Computed values

According to r2SCAN, In3LaS6 in P21/m has a Bader volume averaged over La sites of 20.0 Å³, a Bader volume averaged over In sites of 15.7 Å³ and a Bader volume averaged over S sites of 26.5 Å³.
At the r2SCAN level, Sr2Rh4InSn3 in P-4m2 shows a Bader volume averaged over Sr sites of 18.9 Å³, a Bader volume averaged over Rh sites of 23.9 Å³, a Bader volume averaged over In sites of 20.6 Å³ and a Bader volume averaged over Sn sites of 22.6 Å³.